First-principles data

- Na₃Bi₂MnSe₆ (space group P1̄): r2SCAN+rVV10 shifted to the HSE06 gap principal refractive index at 589 nm (axis nearly normal to the ab plane) 2.91, n (λ = 589 nm, E at 30° to b) 3.46, refractive index at 589 nm in a direction 59° from the a axis 3.62
- ZnS₂O₆F₂ (space group P3̄): r2SCAN+rVV10 shifted to the HSE06 gap ordinary-ray index of refraction at a wavelength of 589 nm 1.58, c-axis refractive index at 589 nm 1.52
- CsZnInAs₂ (space group C2/m): r2SCAN+rVV10 shifted to the HSE06 gap c-axis refractive index at 589 nm 3.16, RI at 589 nm (along b) 3.41, RI (589 nm, ⊥ bc plane) 3.86
- alpha-lead orthovanadate: r2SCAN shifted to the HSE06 gap RI at 589 nm (along b) 2.27, 589 nm refractive index for polarization 4° off the c-axis 2.28, refractive index at 589 nm for light polarized almost perpendicular to the bc plane 2.42
- NiV2(PO4)3 (space group P-1): r2SCAN+U shifted to the HSE06 gap 589 nm refractive index for polarization 19° off the c-axis 0.80, refractive index at 589 nm for light polarized almost perpendicular to the bc plane 1.48, n (λ = 589 nm, E at 47° to b) 1.66
- Rb2CeAcTe4 (space group P2/m): r2SCAN+rVV10 shifted to the HSE06 gap refractive index along c* at a wavelength of 589 nm 2.25, RI at 589 nm (along b) 2.39, RI at 589 nm (along a) 2.39
- Rb2Pa(IO3)6 (space group R-3): r2SCAN shifted to the HSE06 gap ordinary-ray index of refraction at a wavelength of 589 nm 1.90, c-axis refractive index at 589 nm 1.98
- TlAgZrSeS₂ (space group P2₁/m): r2SCAN shifted to the HSE06 gap refractive index at 589 nm in a direction 4° from the a axis 3.07, RI at 589 nm (along b) 3.38, principal refractive index at 589 nm (axis nearly normal to the ab plane) 3.60
- RbCrP₂Se₅S₂ (space group C2): r2SCAN+rVV10 shifted to the HSE06 gap refractive index along c* at a wavelength of 589 nm 2.44, RI at 589 nm (along b) 2.77, RI at 589 nm (along a) 2.77
- CsAsS2 (space group C2/c): r2SCAN+rVV10 shifted to the HSE06 gap RI at 589 nm (along b) 1.99, refractive index at 589 nm in a direction 8° from the a axis 2.27, principal refractive index at 589 nm (axis nearly normal to the ab plane) 3.06
- BaUPO₂ (space group Cmcm): r2SCAN shifted to the HSE06 gap RI at 589 nm (along a) 3.38, RI at 589 nm (along b) 2.54, c-axis refractive index at 589 nm 3.26
- Rb₂Li₂PaTe₄ (space group C2/m): r2SCAN+rVV10 shifted to the HSE06 gap 589 nm refractive index for polarization 6° off the c-axis 2.31, refractive index at 589 nm for light polarized almost perpendicular to the bc plane 2.41, RI at 589 nm (along b) 2.43
- Fr₄CmO₄ (space group C2/m): r2SCAN+rVV10 shifted to the HSE06 gap refractive index at 589 nm in a direction 30° from the a axis 1.95, n (λ = 589 nm, E at 25° to b) 2.05, 589 nm refractive index for polarization 51° off the c-axis 2.38
- Ruddlesden-Popper strontium orthotitanate: r2SCAN shifted to the HSE06 gap ordinary-ray index of refraction at a wavelength of 589 nm 2.10, c-axis refractive index at 589 nm 2.13
- PbBi₂O₄ (space group C2/m): r2SCAN+rVV10 shifted to the HSE06 gap refractive index at 589 nm in a direction 36° from the a axis 2.44, 589 nm refractive index for polarization 37° off the c-axis 2.51, RI at 589 nm (along b) 2.61
- Na₂HgOBr₂ (space group Cmcm): r2SCAN+rVV10 shifted to the HSE06 gap RI at 589 nm (along a) 1.74, RI at 589 nm (along b) 1.82, c-axis refractive index at 589 nm 1.86